* Ti$_3$C in Pnma: PBEsol volume of the unit cell 207.3 Å³, number of formula units Z 4
* Bi$_2$BaO$_4$ in R$\bar{3}$m: vdW-DF2 volume of the unit cell (hexagonal axes) 470.7 Å³, number of formula units Z 3
* Ti3Fe2Pt in P4/mmm: r2SCAN volume of the unit cell 81.88 Å³, number of atoms in the cell 6, volume per atom 13.65 Å³
* Ga3Al5P7As in R3m: HSE06 volume of the unit cell (hexagonal axes, 48 atoms) 992.3 Å³
* Rh$_2$ScSi in I4/mmm: PET-OMAD-S (machine-learned potential) volume of the unit cell 112.5 Å³, number of formula units Z 2
* Mn3Ga in Pmm2: r2SCAN volume of the unit cell 58.90 Å³, number of atoms in the cell 4
* Al$_2$Ga$_2$InPAs$_4$ in Cm: GFN1-xTB (tight binding) volume of the unit cell 459.9 Å³, number of formula units Z 2
* NbLa$_2$LiO$_6$ in R$\bar{3}$: r2SCAN volume of the unit cell (hexagonal axes) 379.2 Å³, number of atoms in the cell 30